{"formula": "La2Au4AlGe3", "sg": "P-4m2", "xc": "DFT (r2SCAN)", "remark": "metallic, and in good metals electrons carry most of the heat", "bulk modulus divided by modulus of rigidity": 2.55, "longitudinal sound velocity [km/s]": 3.85, "transverse wave speed c_T [km/s]": 1.95, "v_m [km/s]": 2.19, "characteristic Debye temperature Θ [K]": 237, "κ_min [W/(m K)]": 0.57}